1. ordered AlP₀.₅As₀.₅ in Ima2: SevenNet-l3i5 (machine-learned potential) unit-cell volume (32 atoms) 704.4 Å³
2. SnSiO₄ in I4̄: r²SCAN cell volume V 214.0 Å³, number of formula units Z 2, volume per atom 17.83 Å³
3. RbCd2AsSe in I-4m2: PBEsol volume of the conventional unit cell (10 atoms) 328.7 Å³, volume per atom 32.87 Å³
4. NaTeF5 in Pnma: r2SCAN+rVV10 volume of the conventional unit cell 410.5 Å³, number of formula units Z 4, volume per atom 14.66 Å³